Simulation summary

1. calcium dioxide (C2/c, #15), +2% uniaxial strain along [010]: LDA average volume per atom 11.9 Å3/atom
2. CeI8RbTl2 (P-1, #2): r2SCAN+rVV10 mean Rb Bader volume 32.2 Å^3, mean Tl Bader volume 31.8 Å^3, mean Ce Bader volume 20.6 Å^3, mean I Bader volume 47.7 Å^3
3. LaFeSn3 (I4mm): r²SCAN theoretical band gap 0.00 eV
4. AlLa2O6Sc (P2_1/c, #14), missing Sc atom: HSE06 transition level ε(3+/2+) measured down from the CBM 5.82 eV, transition level ε(2+/+) measured from the VBM 0.41 eV, transition level ε(2+/+) measured down from the CBM 5.50 eV, transition level ε(+/3−) measured from the VBM 1.23 eV, transition level ε(+/3−) measured down from the CBM 4.68 eV